Simulation summary

According to r2SCAN+U, Ba4PuNb3O12 (Im-3m) has a distance to the convex hull of 47 meV atom⁻¹, a DOS at EF of 0.14 per eV per atom, an unenhanced Sommerfeld coefficient γ of 6.6 mJ/(mol K²), a density ρ of 7.07 g/cm^3 and a total DOS at the Fermi energy calculated with SOC of 0.14 per eV per atom.

At the r²SCAN level, HfTaCAs (P-6m2) shows a distance to the convex hull of 13 meV atom⁻¹, an E_coh per atom of 7.11 eV atom⁻¹, a DOS at EF of 0.15 per eV per atom, an unenhanced Sommerfeld coefficient γ of 1.44 mJ/(mol K²), a density ρ of 12.47 g/cm^3 and a formation energy E_f calculated with spin–orbit coupling (SOC) of -0.911 eV atom⁻¹.

According to r²SCAN, Pt5Sb2 (C2/c) has a distance to the convex hull of 11 meV atom⁻¹, an E_coh per atom of 5.08 eV atom⁻¹, a DOS at EF of 0.46 per eV per atom, an unenhanced Sommerfeld coefficient γ of 7.63 mJ/(mol K²), a density ρ of 15.58 g/cm^3 and a formation energy E_f calculated with spin–orbit coupling (SOC) of -0.251 eV atom⁻¹.

According to r2SCAN+U, Pu7SeBr12 (R-3) has a distance to the convex hull of 19 meV atom⁻¹, a DOS at EF of 0.23 per eV per atom, an unenhanced Sommerfeld coefficient γ of 11.0 mJ/(mol K²) and a density ρ of 6.45 g/cm^3.

According to r²SCAN, Ba2AgGa2 (C2/m) has a distance to the convex hull of 61 meV atom⁻¹, an E_coh per atom of 2.92 eV atom⁻¹, a DOS at EF of 0.55 per eV per atom, an unenhanced Sommerfeld coefficient γ of 6.55 mJ/(mol K²) and a density ρ of 5.46 g/cm^3.

According to r²SCAN, BaZn3As3 (Pm-3n) has a distance to the convex hull of 58 meV atom⁻¹, an E_coh per atom of 2.76 eV atom⁻¹, a DOS at EF of 0.14 per eV per atom, an unenhanced Sommerfeld coefficient γ of 2.31 mJ/(mol K²) and a density ρ of 5.56 g/cm^3.

At the r²SCAN level, MoPd4Pt4 (I4/mmm) shows a distance to the convex hull of 9 meV atom⁻¹, an E_coh per atom of 5.13 eV atom⁻¹, a DOS at EF of 0.76 per eV per atom, an unenhanced Sommerfeld coefficient γ of 16.02 mJ/(mol K²), a density ρ of 16.02 g/cm^3 and a formation energy E_f calculated with spin–orbit coupling (SOC) of -0.151 eV atom⁻¹.

According to r²SCAN, Ba2PbOs3O12 (Cm) has a distance to the convex hull of 44 meV atom⁻¹, an E_coh per atom of 5.26 eV atom⁻¹, a DOS at EF of 0.07 per eV per atom, an unenhanced Sommerfeld coefficient γ of 3.1 mJ/(mol K²), a density ρ of 7.95 g/cm^3 and a formation energy E_f calculated with spin–orbit coupling (SOC) of -1.620 eV atom⁻¹.

At the r²SCAN level, HfZr4Fe5 (P4/mmm) shows a distance to the convex hull of 118 meV atom⁻¹, an E_coh per atom of 5.29 eV atom⁻¹, a DOS at EF of 0.41 per eV per atom, an unenhanced Sommerfeld coefficient γ of 9.7 mJ/(mol K²), a density ρ of 8.55 g/cm^3 and a formation energy E_f calculated with spin–orbit coupling (SOC) of -0.053 eV atom⁻¹.

According to r²SCAN, La5Ag2In (I4/mcm) has a distance to the convex hull of 24 meV atom⁻¹, an E_coh per atom of 3.78 eV atom⁻¹, a DOS at EF of 1.06 per eV per atom, an unenhanced Sommerfeld coefficient γ of 20.08 mJ/(mol K²) and a density ρ of 6.77 g/cm^3.

At the r²SCAN level, CrAu6Zn (P4/mmm) shows a distance to the convex hull of 35 meV atom⁻¹, an E_coh per atom of 3.27 eV atom⁻¹, a DOS at EF of 0.34 per eV per atom, an unenhanced Sommerfeld coefficient γ of 6.40 mJ/(mol K²), a density ρ of 16 g/cm^3 and a formation energy E_f calculated with spin–orbit coupling (SOC) of -0.095 eV atom⁻¹.

According to r²SCAN, Ba2ZnGa7 (P-4m2) has a distance to the convex hull of 1 meV atom⁻¹, an E_coh per atom of 3.03 eV atom⁻¹, a DOS at EF of 0.31 per eV per atom, an unenhanced Sommerfeld coefficient γ of 7.3 mJ/(mol K²) and a density ρ of 6.21 g/cm^3.